Mobile holes (h⁺) in gamma-Si$_3$N$_4$ in Fd$\bar{3}$m, cubic was studied in HSE06 + SOC, where its Seebeck coefficient at 900 K (doping 1e+18 per cm³) equals 834 μV/K, its Seebeck coefficient at 900 K (doping 1e+19 per cm³) equals 636 μV/K, its Seebeck coefficient at 900 K (doping 1e+20 per cm³) equals 438 μV/K and its Seebeck coefficient at 900 K (doping 1e+21 per cm³) equals 241 μV/K.
tetragonal Sc$_5$CuAg$_4$ in P4/mmm, tetragonal was studied in r²SCAN, where its volume equals 19.3 Å³/atom.
Within PBEsol, orthorhombic CaLaAgSeTe$_2$ in Cmcm, orthorhombic is found to have a lowest optical phonon at the zone centre (negative if imaginary) of 38.86 cm⁻¹.
CaN6 in P21/m was studied in PET-OMat-S (machine-learned potential), where its highest zone-centre vibration of the computed cell equals 2314 cm⁻¹.